First-principles data

Ni3Sn-type lanthanum trialuminide (space group #194) was studied in DFT-HSE06, where its volume of the unit cell equals 178.1 Å³ and its number of atoms in the cell equals 8.